First-principles data

formula	symmetry	functional	RPA underestimate of E_coh [eV atom⁻¹]
Mg2PN3	Cmc21	derived from diffusion Monte Carlo on cohesion (with LDA's fixed nodes) and from the RPA on formation and cohesion (on r2SCAN's orbitals)	0.17